Simulation summary

Ba2GeO4 [Ama2, orthorhombic]; rigid-ion Morse (force field); cell volume (28 atoms) 522.6 Å³
BaSnBr3F [P21/m]; r²SCAN+rVV10; cell volume 378.6 Å³; number of formula units Z 2; volume per atom 31.55 Å³
O6SnSr2Zr [Pmna, orthorhombic]; SevenNet-l3i5 (machine-learned potential); cell volume (20 atoms) 282.0 Å³
4H-CSi; PET-OMat-S (machine-learned potential); cell volume 83.93 Å³; number of atoms in the cell 8
Cd2MgS2Se [P1, triclinic]; GGA-PBEsol (remark: doubtful: it relaxed to a cell whose proportions differ from the given one's by over 8%); cell volume 238.3 Å³; number of formula units Z 2
Br4Li2Mg [Cmmm, orthorhombic]; r²SCAN; cell volume (14 atoms) 331.9 Å³
Ni5PdAl2 [I4/mmm]; HSE (remark: doubtful); cell volume (16 atoms) 188.9 Å³
CrCuS4Ti [Ima2, orthorhombic]; r²SCAN; cell volume 489.7 Å³; number of atoms in the cell 28
Sr2Pd3As5 [Ibam]; r²SCAN; cell volume 824.4 Å³; number of formula units Z 4
tetragonal scheelite O4ReTl; HSE; cell volume 468.0 Å³; number of formula units Z 4
Al2BiLuO6 [R3, rhombohedral]; GGA-PBE; cell volume (hexagonal axes) 326.2 Å³; number of atoms in the cell 30
Ag4AlGa [P321, trigonal]; GGA-PBEsol; cell volume (18 atoms) 291.0 Å³; volume per atom 16.16 Å³
GeSiCl [P-3m1]; r²SCAN+rVV10; cell volume (Z = 2) 145.2 Å³; volume per atom 24.20 Å³
Ga5P4Sb [Cm, monoclinic]; r²SCAN; cell volume (20 atoms) 435.0 Å³; volume per atom 21.75 Å³
In2NaSbTe2 [I-4m2, tetragonal]; r²SCAN; cell volume (Z = 2) 450.2 Å³
B2 CuY; GGA-PBE; cell volume 42.45 Å³; number of atoms in the cell 2
AgO3Ta [R-3c, rhombohedral]; r²SCAN+rVV10; cell volume (hexagonal axes) 360.0 Å³; number of formula units Z 6; volume per atom 12.00 Å³
Bi3InNi2 [Amm2, orthorhombic]; r²SCAN; cell volume 277.6 Å³; number of formula units Z 2
BaGa2Ge2O8 [P2_1/c, monoclinic]; revPBE; cell volume 874.6 Å³; number of formula units Z 4; volume per atom 16.82 Å³
AlBeGdO4 [Pnma, orthorhombic]; r²SCAN; cell volume 275.5 Å³; number of atoms in the cell 28
MoO9Te2 [P-3m1, trigonal]; GGA-PBE; cell volume 164.1 Å³; number of atoms in the cell 12
YHfIr2 [Immm]; r²SCAN; cell volume 148.4 Å³; number of atoms in the cell 8; volume per atom 18.55 Å³
ZnSc2Se4 [Fd-3m]; r²SCAN; cell volume (Z = 8) 1331 Å³
Au5Pd4Sc [P-1, triclinic]; GGA-PBEsol; cell volume (Z = 1) 160.8 Å³
Ag3AuHg2O8 [P-1]; MACE-MPA-0 (machine-learned potential); cell volume (14 atoms) 191.7 Å³
F9Mn2Rb3Zn [P6_3/mmc, hexagonal]; PBE+U; cell volume (Z = 2) 485.1 Å³; volume per atom 16.17 Å³
Li2MgCl4 [Pc]; GGA-PBEsol; cell volume 332.4 Å³; number of atoms in the cell 14
Hg2SSe [P-4m2, tetragonal]; PET-MAD-S 1.6+D3(BJ) (machine-learned potential); cell volume 109.8 Å³; number of formula units Z 1
AlInO3 [P6_3/mmc, hexagonal]; GGA-PBE; cell volume (Z = 2) 112.2 Å³; volume per atom 11.22 Å³
Au2Ca3SrZn6 [Pm, monoclinic]; r²SCAN; cell volume 259.3 Å³; number of atoms in the cell 12; volume per atom 21.61 Å³
SrCr4S7 [P21]; r²SCAN; cell volume 906.2 Å³; number of formula units Z 4
Ba2LuRuO6 [P4/mmm]; SevenNet-l3i5 (machine-learned potential); cell volume (10 atoms) 147.6 Å³; volume per atom 14.76 Å³